Calculated properties

Task: estimate the DFT (r2SCAN) result for LaMn2Ge2 (I4/mmm).
Answer: ρ(300 K) 6.55 g/cc, static bulk modulus 78 GPa, modulus of hydrostatic compression at a temperature of 0 K 77 GPa, modulus of hydrostatic compression at a temperature of 300 K 75 GPa, constant-pressure heat capacity at 300 K 122.0 J/(mol K) and specific heat capacity at 300 K 0.310 kJ/(kg K)

Q: What does PBEsol+DMFT give for nickel(IV) oxide (NiO2) (Fm-3m)?
A: The Sommerfeld coefficient is 8.181 mJ/(mol K²).